First-principles data

We ran DFT-r2SCAN on GaB<sub>4</sub>P<sub>4</sub>Sb (Imm2) and found that its longest Sb–X distance (X = first-shell neighbor) is 2.217 angstrom.